With r2SCAN meta-GGA, we obtain for palladium germanide (Pd₅Ge₂) in C2/c, monoclinic an average volume per atom of 15.4 Å³/atom.